Calculated properties

At the r2SCAN+rVV10 level, La<sub>4</sub>Se<sub>7</sub>S (P1) shows a volume of the unit cell (12 atoms) of 307.1 Å³.